At the mBEEF level, TaLuN₂ [P6₃/mmc] shows a unit cell volume of 91.88 Å³, a number of formula units Z of 2 and a volume per atom of 11.49 Å³.